We ran EAM (force field) on AgAl5 (P2/m) and found that its volume of the conventional unit cell (6 atoms) is 99.88 Å³ and its volume per atom is 16.65 Å³.
We ran SevenNet-l3i5 (machine-learned potential) on Pt2Pd2GeSi3 (Pm) and found that its volume of the conventional unit cell is 125.4 Å³ and its number of atoms in the cell is 8.
When BaHBr (barium hydride bromide) (P4/nmm) is calculated with r²SCAN+rVV10, the volume of the conventional unit cell is 149.5 Å³ and the number of formula units Z is 2.
We ran r²SCAN+rVV10 on Bi2ZnZrO6 (Pc) and found that its volume of the conventional unit cell is 292.2 Å³, its number of formula units Z is 2 and its volume per atom is 14.61 Å³.
When CoCu (C2/m) is calculated with PET-OMat-S (machine-learned potential), the volume of the conventional unit cell is 90.68 Å³ and the number of formula units Z is 4.
When ScZrRuZn (F-43m) is calculated with r²SCAN, the volume of the conventional unit cell is 281.6 Å³, the number of atoms in the cell is 16 and the volume per atom is 17.60 Å³.
We ran EAM (force field) on alpha-zirconium and found that its volume of the conventional unit cell (2 atoms) is 46.37 Å³.
When TaMn2B4 (Immm) is calculated with PBEsol, the volume of the conventional unit cell (Z = 2) is 120.4 Å³ and the volume per atom is 8.599 Å³.
We ran r²SCAN on NbMo (Fd-3m) and found that its volume of the conventional unit cell (16 atoms) is 266.2 Å³ and its volume per atom is 16.64 Å³.
When RbGeSbSe3 (P2_1/m) is calculated with r²SCAN+rVV10, the volume of the conventional unit cell (Z = 2) is 363.4 Å³.
When KRb2Nb3O9 (P3m1) is calculated with r²SCAN, the volume of the conventional unit cell is 202.1 Å³ and the number of atoms in the cell is 15.
We ran r²SCAN+rVV10 on BaInNb2N5 (Pna2_1) and found that its volume of the conventional unit cell is 621.7 Å³ and its number of atoms in the cell is 36.
We ran HSEsol on In31PSe32S16 (Cm) and found that its volume of the conventional unit cell is 5226 Å³ and its number of atoms in the cell is 160.
We ran HSE06 on Lu3V7SbSiO24 (P1) and found that its volume of the conventional unit cell is 414.4 Å³, its number of formula units Z is 1 and its volume per atom is 11.51 Å³.
When LuAgSe2 (P212121) is calculated with PET-OMat-S (machine-learned potential), the volume of the conventional unit cell is 386.5 Å³ and the number of atoms in the cell is 16.
We ran SevenNet-l3i5 (machine-learned potential) on InSnSb (P3m1) and found that its volume of the conventional unit cell (Z = 1) is 92.64 Å³ and its volume per atom is 30.88 Å³.
We ran r²SCAN on NbOsSi2 (Pbam) and found that its volume of the conventional unit cell is 694.6 Å³ and its number of atoms in the cell is 48.
We ran SCAN+rVV10 on Hg5SSeTe3 (R3m) and found that its volume of the conventional unit cell (hexagonal axes, 30 atoms) is 933.7 Å³ and its volume per atom is 31.12 Å³.
We ran r²SCAN on TaNb5 (F-43m) and found that its volume of the conventional unit cell is 447.1 Å³ and its number of atoms in the cell is 24.
When CuPtNiGa (P4/nmm) is calculated with PBEsol, the volume of the conventional unit cell is 100.9 Å³, the number of formula units Z is 2 and the volume per atom is 12.61 Å³.
When alpha-nitrate of potash is calculated with PBE0, the volume of the conventional unit cell is 329.2 Å³ and the number of formula units Z is 4.
When K2Ca3Si3O10 (C2/c) is calculated with r²SCAN, the volume of the conventional unit cell (72 atoms) is 948.2 Å³ and the volume per atom is 13.17 Å³.
When In2HfNbSi2 (P-3m1) is calculated with SevenNet-0 (machine-learned potential), the volume of the conventional unit cell (Z = 1) is 114.0 Å³ and the volume per atom is 19.00 Å³.
We ran HISS on double perovskite La2FeCoO6 (R-3) and found that its volume of the conventional unit cell (hexagonal axes) is 339.5 Å³ and its number of formula units Z is 3.